Calculations on Co2Pt2Ni3 in R-3m (-3.6% uniaxial strain along [1-100]) with PBEsol yield a magnetic moment of 0.9 μB/atom.
Calculations on orthorhombic Sr3Nb4O12 in Cmmm with r2SCAN yield a shear modulus of 102 GPa and a Young's modulus of 261 GPa.
Calculations on rhombohedral Li3AuCl4 in R3m with PBEsol yield a lowest optical phonon at the zone centre (negative if imaginary) of -63.53 cm⁻¹, a mean electronic relative permittivity of 3.211 and a long-wavelength refractive index (mean over directions) of 1.792.
With r2SCAN+rVV10 shifted to the HSE06 gap, we obtain for orthorhombic Dy2S2ICl in Pmm2 a refractive index at 589 nm (along a) of 2.28, a refractive index at 589 nm (along b) of 2.29 and a refractive index at 589 nm (along c) of 2.18.
Calculations on CrCl2 in Pnnm with PBE yield a formation energy of -1.0 eV/atom. As measured, it has a formation enthalpy of -395 kJ/mol (standard enthalpy).
Calculations on orthorhombic VBiO3 in Pnma with PBE+U yield a volume of 13 Å³/atom.
Calculations on monoclinic CuCoOS in P2_1/m with HSE06 yield an electronic permittivity of 8.86, a refractive index of 2.98, a birefringence of 0.774, a reflectance below the gap of 0.247 and an electronic polarisability of 10.0 Å³ per formula unit.
With r2SCAN+U, we obtain for KUCl4 in C2/c an electron effective mass of 0.33 m_e.
With r2SCAN+rVV10, we obtain for In4ZrSe2S6 in R3m a density of 4.75 g/cm³, an energy above competing phases of 35 meV/atom and a cohesive energy of 4.06 eV/atom.
Calculations on tetragonal YRu2Si2 in I4/mmm with r2SCAN yield a bulk modulus of 160 GPa.
With r2SCAN, we obtain for cubic TiRuIrAl in F-43m (at T = 300 K) a lattice thermal conductivity of 24 W/(m K), an isotopically pure lattice thermal conductivity of 26 W/(m K), a lattice thermal conductivity in 100 nm grains of 13 W/(m K), a lattice thermal diffusivity of 9.1 mm²/s, an isochoric heat capacity of 2.66 MJ/(m³ K) and a heat capacity weighted anharmonic linewidth percent of frequency of 0.32.
Calculations on orthorhombic Co5Pt in Cmmm with r2SCAN yield a shear modulus of 105 GPa, a Young's modulus of 271 GPa, a Poisson ratio of 0.28, a density of 11.5 g/cm³, a hydrostatic bulk modulus of 209 GPa and a universal anisotropy index of 0.94.
With r2SCAN, we obtain for monoclinic K3CaHP2O8 in C2/m an electron effective mass of 0.53 m_e.
Calculations on La2Pd3In5 in Cmc21 with r2SCAN yield a nearest neighbours (Pd–In) of 2.76 Å and a nearest neighbours (La–Pd) of 2.85 Å.
Calculations on electrons in LiCaGaN2 in P21/c with r2SCAN + spin-orbit coupling yield a Seebeck coefficient at 600 K (doping 1e+18 per cm³) of -448 μV/K, a Seebeck coefficient at 600 K (doping 1e+19 per cm³) of -259 μV/K, a Seebeck coefficient at 600 K (doping 1e+20 per cm³) of -141 μV/K and a Seebeck coefficient at 600 K (doping 1e+21 per cm³) of -91 μV/K.
Calculations on HfSi on AlP(001) with r2SCAN with HSE06 band edges (remark: this method failed a lab check: a barrier's change between two contacts on one III–V crystal; this method failed a lab check: a barrier's change between two nitrides or other such compounds on Si or Ge) yield an electron barrier of 0.263 eV and a hole barrier of 1.99 eV.